First-principles data

In2Te5(I) (space group Cc)
functional: r2SCAN+rVV10
averaged In self-IFC: 110 N/m
averaged Te self-IFC: 82 N/m

Sr3BN3 (space group P4/mmm), at 600 K
functional: r²SCAN
3rd-order/2nd-order force ratio in percent for thermal displacements with classical statistics: 25
Γ_4ph as a percentage of Γ_total for heat-carrying phonons: 23
coherence contribution to lattice thermal conductivity in percent: 12

Ti7Al24Sb (space group P4/mmm, no. 123), isolated Sb solute atom
functional: r²SCAN
dopant heat of solution ΔH_sol: 0.03 eV
dopant ΔH_sol at saturation: 0.32 eV
volume change per dopant atom: 6.3 Å³

RbClO3 (space group R3m, no. 160)
functional: LDA
remark: without LO-TO splitting
highest-frequency Γ mode without LO–TO splitting: 936 cm-1

Li2C2N8·2H2O (space group P-1, no. 2), at 300 K
functional: r2SCAN+rVV10
3rd-order/2nd-order force ratio in percent for thermal displacements with classical statistics: 11

anti-Ruddlesden-Popper Ba4Bi2O (0 0 1) surface, Ba termination above Bi
functional: r2SCAN+rVV10
outward relaxation of surface Ba atoms relative to the slab center: 0.00 Å

ScCuSn (space group P63mc)
functional: r²SCAN
incompressibility: 93 GPa

PtSeTe on WSeTe
functional: r2SCAN+rVV10 with HSE06 band edges
remark: this method failed a lab check: barrier for holes
valence band offset E_v(WSeTe) − E_v(PtSeTe): 0.0718 eV

antifluorite K2IrCl6
functional: r2SCAN+rVV10
volume: 24.6 Å³ per atom

YRu2Zn2C (space group P4/mmm)
functional: r²SCAN
volume: 15.0 Å³ per atom

ScSbTe3 (space group Pnma), interstitial Sc, in the growth that favours it most
functional: r2SCAN+rVV10 with HSE06 band edges
E_f(q = +3, E_F = E_VBM): 0.59 eV
E_f(q = +2, E_F = E_VBM): 1.18 eV

Sr3Ca3SeTeS4 (space group P1), 1 + 1 superlattice
functional: PET-OMat-S (machine-learned potential)
incompressibility: 46 GPa

LaRhBi2 (space group P4/nmm, no. 129)
functional: r2SCAN+rVV10
local magnetic moment on Rh: 0.42 μ_B

MgMnTi2O6 (space group R3, no. 146), at 600 K
functional: r2SCAN+U
50% quantile of the κ_L-weighted phonon frequency distribution for a 100 nm grain size: 95 cm-1
90% quantile of the κ_L-weighted phonon frequency distribution for a 100 nm grain size: 308 cm-1

Y2Se2S (space group Cmcm, no. 63), conduction electrons
functional: r2SCAN+SOC
remark: The undoped crystal's own electrons and holes change the coefficient by 10 μV/K or more up to 10¹⁸ per cm³ at 900 K, and the second set's often at heavier doping and lower temperature too. Those values hang on the gap, and on giving electrons and holes the same relaxation time. r2SCAN usually makes a gap too narrow. HSE06 gives these bands a gap of 1.27 eV
S (900 K, doping 1e+18 cm⁻³): -507 μV/K
S (900 K, doping 1e+19 cm⁻³): -373 μV/K
S (900 K, doping 1e+20 cm⁻³): -187 μV/K

Tl2IrI2Br4 (space group C2/m, no. 12)
functional: r2SCAN+rVV10
electron effective mass along a direction 13° from [101]: 1.1 m0
electron effective mass along a direction 20° from [10−1]: 1.9 m0
electron effective mass along [010]: 2.4 m0

C2H7AgN6O (space group P2_1/c, no. 14)
functional: r2SCAN+rVV10
average electron effective mass: 3.10 m0

Fe3Se8 (space group R-3, no. 148)
functional: r²SCAN
modulus of rigidity (G): 30 GPa
E-modulus: 76 GPa

Fe2Mn5CoAl4 (space group I4mm, no. 107)
functional: PBEsol
remark: doubtful
volume: 11.7 Å³ per atom

CdSn3Nb2O9 (space group Cm)
functional: r²SCAN
theoretical density: 5.70 g cm⁻³
formation energy ΔE_cp relative to the most competing phases: 89 meV/atom
cohesive energy per atom: 5.29 eV/atom

Ge substituting for Ga at the NiAl(001)/GaAs(001) interface, 1.56×10¹⁴ per cm²
functional: r²SCAN
remark: an idealized interface; this method failed its lab check on Si and Ge
electron Schottky barrier height: 0.11 eV
φ_B,p: 0.85 eV

Ca2SnO2S2 (space group C2/m, no. 12), holes in the valence band
functional: r2SCAN+SOC
peak relaxation-time-normalized power factor at 300 K: 14 ×10¹⁰ W/(m K² s)
peak relaxation-time-normalized power factor at 600 K: 38 ×10¹⁰ W/(m K² s)
peak relaxation-time-normalized power factor at 900 K: 51 ×10¹⁰ W/(m K² s)

In3GaSe4 (space group R3m, no. 160), +3% biaxial strain in the (0001) plane, other dimensions held
functional: HISS
calculated smallest direct gap: 0.964 eV

Sc2In2AlN5 (space group R3m, no. 160), at 4 GPa
functional: r²SCAN
lowest optical phonon frequency at Γ (imaginary shown as negative): 89.54 cm-1
mean high-frequency relative permittivity: 7.549
orientationally averaged refractive index in the long-wavelength limit: 2.748
Δn (n_e − n_o): -0.030

NbP2 (space group C2/m, no. 12)
functional: r2SCAN, with independent particles
thin-film extinction coefficient (k) at λ = 365 nm: 2.22
n (film, λ = 365 nm): 4.02

Ga2SiS (space group I-42d), Si on Ga's site
functional: r2SCAN with HSE06 band edges
(-/+) thermodynamic transition level above the valence band edge: 1.59 eV
(-/+) thermodynamic transition level below the conduction band edge: 0.52 eV

SrCd2Sb2 (10-12) surface (space group P-3m1, no. 164), a half-occupied layer of Sr termination above Cd
functional: r2SCAN+rVV10
outward relaxation of surface Sr atoms relative to the slab center: -0.21 Å

Rb2RuBr4Cl2 (space group C2/m, no. 12)
functional: r2SCAN+rVV10
E_above_hull: 33 meV/atom
cohesive energy per atom: 3.15 eV/atom
theoretical density: 4.14 g cm⁻³

LiYGa4 (10-10) surface (space group P-6m2, no. 187), Li (out of LiY) termination above 2 Ga
functional: r²SCAN
electron work function: 3.34 eV

BiMnO4 (space group I41/amd)
functional: r2SCAN+U
size of the spin moment per manganese atom with spin-orbit interaction included: 1.65 μ_B
net spin magnetisation including spin-orbit coupling: 1.99 μB per formula unit

Nb8Mo (space group I4/mmm)
functional: PBEsol
volume: 17.2 Å³ per atom

InSiO3 (space group P-31m), (11-20) surface, 9.5 Å film
functional: mBEEF
CBM depth below vacuum: 4.67 eV